Computed values

Mo/SiGe(110) Schottky contact | r2SCAN meta-GGA | interfacial energy: 0.92 J/m2